{"compound": "CdI2-type hafnium disulfide", "system": "Hf-site vanadium", "method": "r2SCAN+rVV10 with HSE06 band edges", "zero-phonon line energy E_ZPL for capture of an electron by the defect with charge 0 [eV]": 1.11, "reorganisation energy λ for electron capture by a centre of charge 0 [eV]": 0.40, "⟨ħω⟩ (e⁻ capture, initial q = 0) [meV]": 33, "lower bound on the Huang–Rhys factor S for electron capture in charge state 0": 11.9, "classical electron capture barrier for charge state 0 [eV]": 0.32, "peak photon energy emitted if electron capture by the 0 charge state is radiative [eV]": 0.72}